Simulation summary

Formula, Space group, Method, Result
HfTiZn6, P-6m2, DFT-r2SCAN, distance between nearest zinc atoms 2.68 Å; shortest Ti–Zn distance 2.72 Å; shortest Hf–Zn distance 2.76 Å
C5H11MnNO6, Cc, r2SCAN+U+rVV10, shortest N–H distance 1.04 Å; shortest H–C distance 1.09 Å; shortest C–O distance 1.25 Å; shortest Mn–O distance 2.16 Å
Cs2Sb2Se5, P-1, r2SCAN+rVV10, distance between nearest selenium atoms 2.41 Å; shortest Sb–Se distance 2.57 Å; shortest Cs–Se distance 3.55 Å
HfCu4Zn8, I4/mmm, DFT-r2SCAN, distance between nearest copper atoms 2.43 Å; shortest Cu–Zn distance 2.47 Å; shortest Hf–Zn distance 2.94 Å